{"compound": "Ga4Te2SeS", "space_group": "R3m, No. 160", "method": "rev-vdW-DF2", "unit cell volume (hexagonal axes) [Å³]": 658.0, "number of atoms in the cell": 24}
{"compound": "Ga4Al12As15Te", "space_group": "I-43m, No. 217", "method": "DFT-r2SCAN", "unit cell volume (Z = 2) [Å³]": 1486}
{"compound": "beta1-K2ThF6", "method": "r²SCAN+rVV10", "unit cell volume (Z = 1) [Å³]": 139.2, "volume per atom [Å³]": 15.47}
{"compound": "ordered Cd0.5Zn0.5Se", "space_group": "P-4m2, No. 115", "method": "PBEsol+D3", "unit cell volume [Å³]": 97.13, "number of atoms in the cell": 4}
{"compound": "TaMo", "space_group": "P4/nmm, No. 129", "method": "DFT-r2SCAN", "unit cell volume [Å³]": 133.4, "number of atoms in the cell": 8}
{"compound": "GaSc6AlN8", "space_group": "Pmm2, No. 25", "method": "DFT-PBE", "unit cell volume [Å³]": 176.0, "number of formula units Z": 1}
{"compound": "MgSn4S2Te3", "space_group": "I4/mmm, No. 139", "method": "DFT-r2SCAN", "unit cell volume [Å³]": 567.8, "number of formula units Z": 2}
{"compound": "Pr2O2S", "space_group": "P-3m1", "method": "MS-B86bl", "remark": "doubtful: the cell isn't fully relaxed", "unit cell volume (5 atoms) [Å³]": 93.53}